Formula & Space group & Case & Theory & Remark & Result \\
\hline
MnIr$_2$Al$_4$ & R-3m & - & HSE12s & - & calculated band gap 0.00 eV \\
SrNi$_3$Sn$_2$ & P6$_3$/mmc & - & r2SCAN meta-GGA & - & interband ε2 (0.5 eV) 30; interband ε2 (0.75 eV) 21; interband ε2 (1 eV) 19; interband ε2 (1.25 eV) 15; interband ε2 (1.5 eV) 14; interband ε2 (2 eV) 9.9 \\
AsGaO$_2$S & P4mm & - & HSE06 hybrid DFT & - & energy of formation -0.95 eV per atom \\
As$_2$Se$_3$(010) covered by RbH(100) & - & - & r2SCAN+rVV10 with HSE06 band edges & - & valence offset (film less substrate) -0.135 eV; conduction offset (film less substrate) 1.80 eV \\
Ga$_5$NAs$_2$Sb$_2$ & R3m & - & r2SCAN+SOC & doubtful: it includes the strain energy of another functional's geometry & energy of formation -0.11 eV per atom \\
Li2Ba2In & P4/mbm & - & r2SCAN meta-GGA & - & bulk modulus 16 GPa \\
ZnNb$_4$Te$_8$ & F-43m & - & r2SCAN+rVV10 & - & electrons per atom (filled shells, Zn 3d) 10; band centre from the valence band top (filled shells, Zn 3d) -7.07 eV; electrons per atom (filled shells, Nb 4d) 4.2; band centre from the valence band top (filled shells, Nb 4d) -2.24 eV; electrons per atom (filled shells, Te 5s) 1.8; band centre from the valence band top (filled shells, Te 5s) -11.19 eV \\
Sr$_4$HfO$_6$ & R-3c & p-type conduction & r2SCAN+SOC & The holes are so heavy that they may hop rather than move in bands, which the calculation assumes & highest power factor over relaxation time (300 K) 11 ×10¹⁰ W/(m K² s); highest power factor over relaxation time (600 K) 15 ×10¹⁰ W/(m K² s); highest power factor over relaxation time (900 K) 16 ×10¹⁰ W/(m K² s) \\
Mn$_3$Co$_3$Ni$_4$ & P3m1 & - & MACE-MPA-0 (machine-learned potential) & - & shear modulus (Hill average) 78.92 GPa; Young's modulus (Hill average) 206.1 GPa; elastic constant C11 294.3 GPa; elastic constant C12 152.0 GPa; elastic constant C13 86.99 GPa; elastic constant C33 349.6 GPa \\
PrCu3Fe4O12 & Im-3, No. 204 & - & r2SCAN meta-GGA & - & mean spins with what they induce (Fe) 4.67 μB \\
Fe0.75Cd0.25Pt & P4/mmm & random alloy & r2SCAN meta-GGA & - & mean nearest neighbour distances (Fe–Fe) 2.76 Å; mean nearest neighbour distances (Fe–Cd) 2.88 Å; mean nearest neighbour distances (Fe–Pt) 2.71 Å; mean nearest neighbour distances (Cd–Cd) 2.87 Å; mean nearest neighbour distances (Cd–Pt) 2.78 Å \\
(101)-oriented CePd2Sn3 surface & Pbcm, No. 57 & - & RPBE & - & adsorption energy of O by RPBE -0.79 eV; adsorption energy of CO by RPBE -0.96 eV; adsorption energy of O less that of CO by RPBE 0.163 eV \\
double perovskite Cs$_2$NaHoCl$_6$ & - & - & r2SCAN+rVV10 & without LO-TO splitting & top optical phonon 299 cm⁻¹ \\
LaMg$_3$Bi$_3$ & R-3 & $\mathrm{Te_{Bi}}$, in the growth that favours it most & r2SCAN+rVV10 with HSE06 band edges & further charges may be stable & formation energy with Fermi level at valence band top (charge +1) -0.16 eV; formation energy with Fermi level at valence band top (charge 0) 0.86 eV \\
NaAuTe & P6$_3$/mmc & - & r2SCAN+SOC & The undoped crystal's own electrons and holes change the coefficient by 10 μV/K or more up to 10²⁰ per cm³ at 300 K, up to 10²⁰ at 600 K and up to 10²⁰ at 900 K, and the second set's often at heavier doping and lower temperature too. Those values, of which some even have their sign reversed, hang on the overlap, and on giving electrons and holes the same relaxation time. r2SCAN can close a real gap & undoped conductivity over relaxation time (300 K) 8.9 ×10¹⁸ per Ω m s; undoped conductivity over relaxation time (600 K) 13 ×10¹⁸ per Ω m s; undoped conductivity over relaxation time (900 K) 18 ×10¹⁸ per Ω m s \\
Hf$_2$TaPt$_6$(100) & Cmcm & - & r2SCAN meta-GGA & - & work function 4.94 eV \\